DFT results

[r2SCAN] NaRu₂Si₂ (I4/mmm, No. 139): formation energy per atom = -0.39 eV atom⁻¹
[PBEsol+DMFT at 600 K] Sr₂CuTiO₅ (P4mm, No. 99), double counting: following, kelvin: 600: percentage of magnetic-ion-derived states at the poorer edge of the DMFT gap Eg, reported as 0 if Eg is zero or set by a wide band = 0.0 %
[r2SCAN] TaSbO₄F₂ (Ima2, No. 46): average volume per atom = 17.9 A^3/atom
[r2SCAN] Ni₆SnTe₂ (I4mm, No. 107) (remark: the magnetic order is undecided): net spin moment = 0.02 μ_B/atom
[r2SCAN] Ti₂Co₃Si (R-3m, No. 166): modulus of rigidity (G) = 125 GPa, Young modulus = 315 GPa
[r2SCAN] LiLa2O2(AsO4) (C2): average volume per atom = 14.0 A^3/atom
[r2SCAN+rVV10 with independent particles and HSE06's gap, where absorption reaches 1 per μm] Zn2SbBF4 (P212121) (remark: by direct transitions alone, 0.22 eV above the indirect gap): absorption onset (α = 1 μm⁻¹) = 3.68 eV
[r2SCAN] LiCo₂Se₂ (P-3m1, No. 164): maximum local moment m_max = 1.92 Bohr magnetons, Js = 0.00 T, spin polarization ratio at the Fermi energy (absolute value) = 0.0 %, energy by which FM order is favored over the best competing order = -7 meV per magnetic atom
[r2SCAN] Pt₄Ag₄Hg (I4/mmm, No. 139): average volume per atom = 16.6 A^3/atom
[PBEsol+DMFT at 600 K with a fixed double counting] Ti₂Fe₃Al (P6₃/mmc, No. 194), double counting: fixed, kelvin: 600: percentage of magnetic-ion-derived states at the poorer edge of the DMFT gap Eg, reported as 0 if Eg is zero or set by a wide band = 0.0 %
[PBEsol on HSE06 bands with spin–orbit coupling] Mg₃ZnO₄ (Pm-3m, No. 221), -1% (001) biaxial strain: isotropically averaged electron mobility μe at room temperature = 296.5 cm² V⁻¹ s⁻¹, average electron mobility μe parallel to the strain plane at room temperature = 301.6 cm² V⁻¹ s⁻¹, electron mobility μe normal to the strain plane at room temperature = 286.2 cm² V⁻¹ s⁻¹
[r2SCAN] K₂Si₂O₅ (Aea2, No. 41): net spin moment = 0.00 μ_B/atom
[PBE] Na₅IO₆ (C2/m, No. 12): density = 3.61 g cm⁻³, decomposition energy ΔEd (compound minus competing phases) = -274 meV atom⁻¹, energy of cohesion = 3.41 eV atom⁻¹
[PBE0@PBE] SrCa3F8 (Pm-3m): calculated Eg = 10.13 eV
[rev-vdW-DF2] AlBN₂ (P-6m2, No. 187): calculated minimum direct band gap = 2.470 eV
[PBEsol] NaHoTi₂O₆ (Pmn2₁, No. 31): e33,max = 5.79 C/m2, highest longitudinal piezoelectric charge constant = 48.4 pC/N, g33,max = 48.8 mV m/N, highest piezoelectric charge constant in shear = 114.5 pC/N, hydrostatic piezoelectric strain constant = 11.7 pC/N, maximum thickness-extensional electromechanical coupling k_t² = 17.4 %